Computed values

DFT (PBEsol) predicts that a (0001)-oriented slab of Mo2Ti3 (about 9 Å thick ({111} on the underlying cubic axes), with Nb for the outermost Ti) has a DOS within ~0.2 eV of E_F of 1.285 states/eV per atom.

HSE06 hybrid DFT gives WRu2Zn in P4/mmm a DOS within ~0.2 eV of E_F of 0.377 states/eV per atom, a mean magnitude of the group velocity on the Fermi surface of 4.137 10⁵ m/s, a G_Hill of 110.6 GPa, a VRH-averaged elastic modulus E of 288.5 GPa, a C11 of 374.4 GPa and a C12 of 233.4 GPa.

BEEF-vdW predicts that orthorhombic CoTa5 in #65 has a DOS within ~0.2 eV of E_F of 0.938 states/eV per atom.

MVS gives cubic Rh3Ti in #221 (remark: doubtful: the k-mesh, or the interpolation on it, may be too coarse) a DOS within ~0.2 eV of E_F of 0.941 states/eV per atom.

DFT (PBEsol) predicts that FeCo2Se4 in C2/m has a DOS within ~0.2 eV of E_F of 0.677 states/eV per atom, a spin polarization near E_F of -15.96 % and a largest local magnetic moment (spin contribution) of 0.968 μ_B.

r2SCAN meta-GGA gives trigonal In3Au4Sb3 in #156 (-2% biaxial strain in the (0001) plane) a DOS within ~0.2 eV of E_F of 0.350 states/eV per atom, a strain energy of 5.630 meV/atom and an average in-plane stress (tensile positive) of -1.858 GPa.

DFT-LDA gives cubic Cu2IrPt in #225 (on the lattice of PtAgCu2) a DOS within ~0.2 eV of E_F of 1.785 states/eV per atom, a mean magnitude of the group velocity on the Fermi surface of 2.301 10⁵ m/s and a largest local magnetic moment (spin contribution) of 0.000 μ_B.

r2SCAN meta-GGA gives tetragonal NbGeAs in #129 a DOS within ~0.2 eV of E_F of 0.289 states/eV per atom.